Calculations on YBiMg2O6 (space group R3, no. 146) with DFT-r2SCAN (remark: without LO-TO splitting) yield an ω_max(Γ) of 622 cm^-1. With DFT-r2SCAN, we obtain for bismuth dioxide (space group Pmc2_1, no. 26) an effective electron mass in the a direction of 0.61 mₑ, a c-axis electron effective mass of 1.6 mₑ and an electron effective mass me* along the b direction of 11 mₑ. Calculations on a substitutional Mg impurity at the Zn site in calcite-type zinc carbonate (under the most favorable growth conditions for the defect) with r2SCAN with HSE06 band edges yield a formation energy (charge 0, Fermi level at VBM) of -0.09 eV. Calculations on MgNiO3 (space group R-3, no. 148) (300 K) with r2SCAN+U yield an a-axis κph within one 100 nm crystallite of 16 W m⁻¹ K⁻¹, a phonon thermal conductivity in the b direction inside one 100 nm grain of 16 W m⁻¹ K⁻¹ and a single-grain lattice thermal conductivity κl (c axis, 100 nm grain) of 10 W m⁻¹ K⁻¹. Calculations on Cu2AgAu9 (space group P4/mmm, no. 123) with DFT-r2SCAN yield a perceptual lightness L* of 82, a colour parameter a* of 10, a CIELAB b* of 15 and a CIE 1976 a,b chroma of 18. Calculations on In2CrF6 (space group P-1) with r2SCAN+U yield a maximum sphere-projected spin moment of 3.11 μB. Calculations on Fm-3m Al(111) on Fm-3m Rb2S(111) with r2SCAN+rVV10 yield a minimum interfacial distance of 2.45 angstrom and an interface dipole of 3.70 eV. With r2SCAN+rVV10, we obtain for Ba2AlSbS5 (space group Pnma, no. 62) a Bader volume averaged over Ba sites of 26.9 Å³, a Bader volume averaged over Al sites of 4.8 Å³, a Bader volume averaged over Sb sites of 23.0 Å³ and a Bader volume averaged over S sites of 32.1 Å³. Calculations on Y2CuIn8 (space group P4/mmm, no. 123) with DFT-r2SCAN yield an imaginary part of the interband dielectric function at 3 eV of 11 and an imaginary part of the interband dielectric function at 5 eV of 5.6. Calculations on PtAuAg2(110) surface (space group Pmm2, no. 25) (d_slab = 9.2 Å) with DFT-HSE06 (remark: doubtful) yield a density of states within about 0.2 eV of the Fermi energy of 0.277 states/eV per atom. Calculations on the (110) surface of NiAl4 (space group I4/mmm) (3.9 Å film) with MACE-MPA-0 (machine-learned potential) yield a surface energy of 1.17 J/m2. With DFT-HSE06, we obtain for a substitutional Te impurity at the Sb site in Ge2SbS3 (space group P-1, no. 2) (1/6 substitution) (remark: doubtful: it includes the strain energy of another functional's geometry) a substitution energy E_sub of 0.56 eV. With r2SCAN+rVV10, we obtain for scandium trialuminide (111) on a rock salt-type magnesium oxide (110) substrate (remark: this method failed a lab check: a work of adhesion's change between two substrates) a work of separation (WoS) of 1.76 J/m2, a work of adhesion (lesser of the work of separation and twice the metal surface energy) of 1.76 J/m2 and a contact angle of 80.2 degrees. Calculations on tetragonal bismuth titanate with DFT-r2SCAN yield an electron effective mass of 0.93 mₑ. Calculations on Rb2NaNbO4 (space group I-42m, no. 121) with DFT-HSE06 yield a calculated smallest valence-to-conduction band gap at the same k-point of 4.934 eV, a GH of 6.76 GPa, a Young's modulus E in the Hill approximation of 18.97 GPa, a c11 of 35.79 GPa, a c12 of 24.31 GPa and a c13 of 27.95 GPa. With r2SCAN+rVV10, we obtain for K3GaSb2 (space group Ibam) a shear modulus of elasticity of 9 GPa and a Young modulus of 23 GPa. Calculations on a substitutional Al impurity at the Si site in Ba2ZnSi2O7 (space group C2/c, no. 15) with r2SCAN with HSE06 band edges (remark: further charges may be stable) yield an E(0/−) - E_VBM of 1.60 eV and an E_CBM - E(0/−) of 4.32 eV. With r2SCAN with HSE06 band edges, we obtain for a substitutional Mg impurity at the Li site in Li4SrP2 (space group R-3m, no. 166) (6c site at fractional coordinates (0, 0, 0.14), growth optimized for forming this defect) a formation energy (charge +1, Fermi level at VBM) of -1.01 eV and a formation energy (charge 0, Fermi level at VBM) of 0.61 eV. With DFT-r2SCAN, we obtain for CaMg6Ni6 (space group Immm, no. 71) an average Ca Bader charge of 1.25 e, an average Mg Bader charge of 1.42 e and an average Ni Bader charge of -1.63 e. With r2SCAN, with a whole hole, we obtain for SrTeS3 (space group Pna21) (element: S, hole: whole) a first inflection point of the S K-edge with a full core hole of 2469.6 eV, a S K-edge first-peak energy with a full core hole of 2470.1 eV, an absorption cross-section at the first S K-edge peak with a full core hole of 0.141 Mb and a position of the sulfur K-edge absorption maximum in the full core-hole (FCH) approximation of 2470.1 eV. Calculations on CsMgAuTe2 (space group Cmme) with DFT-r2SCAN yield a static relative permittivity of 9.3. With DFT-r2SCAN, we obtain for Ca3La3Au4 (space group Amm2, no. 38) an imaginary part of the interband dielectric function at 0.5 eV of 99, an imaginary part of the interband dielectric function at 0.75 eV of 60, an imaginary part of the interband dielectric function at 1 eV of 39, an imaginary part of the interband dielectric function at 1.25 eV of 23, an imaginary part of the interband dielectric function at 1.5 eV of 20 and an imaginary part of the interband dielectric function at 2 eV of 11. With DFT-r2SCAN, we obtain for Cs2MnSe2 (space group Ibam, no. 72) a ⟨μ_spin(Mn)⟩ including induced moments of 4.88 μB. Calculations on Tl4CaCd3F12 (space group Im-3m, no. 229) with DFT-r2SCAN yield an electric field gradient (EFG) Vzz at thallium nuclei of 0.28 ×10²¹ V/m², an asymmetry parameter of the electric field gradient at Tl of 0.00, an electric field gradient (EFG) Vzz at calcium nuclei of 0.00 ×10²¹ V/m², an electric field gradient (EFG) Vzz at cadmium nuclei of -0.95 ×10²¹ V/m² and an asymmetry parameter of the electric field gradient at Cd of 0.00. Calculations on InCrI6 (space group C2, no. 5) with r2SCAN+U+rVV10 yield an average In Bader charge of 1.22 e, an average Cr Bader charge of 1.26 e and an average I Bader charge of -0.41 e. With B1WC, we obtain for Pb4SSe2Te (space group P2/m) (at 1.5 GPa) a calculated band gap Eg of 0.67 eV. With r2SCAN+rVV10 with HSE06 band edges, we obtain for a substitutional In impurity at the Cd site in BeCdSn2As4 (space group I-4, no. 82) (under the most favorable growth conditions for the defect) (remark: further charges may be stable) a formation energy ΔEf with the Fermi level at the center of the bandgap of 0.00 eV. With DFT-r2SCAN, we obtain for LaMg2MnN4 (space group Pmn2_1, no. 31) a ΔHf of -0.93 eV/atom. Calculations on Ca6SeS4 (space group C2/m, no. 12) with DFT-r2SCAN yield a highest phonon frequency at q = 0 for the cell used in the calculation of 263.8 cm^-1 and a mixing enthalpy with respect to C2/m Ca6S5 and C2/m Ca6Se5 of 4.116 meV atom⁻¹. Calculations on Mn2VTe4 (space group C2/m) with DFT-r2SCAN yield a density of electronic states at εF of 0.38 per eV per atom. With DFT-r2SCAN, we obtain for ordered SnTa0.5Nb0.5S2 (space group P-6m2, no. 187) an imaginary part of the interband dielectric function at 3 eV of 10 and an imaginary part of the interband dielectric function at 5 eV of 12. Calculations on Ti2MnRu (space group Fm-3m) with DFT-PBEsol yield a frequency of the lowest Γ-point optical mode (negative values denote imaginary frequencies) of 225.0 cm^-1.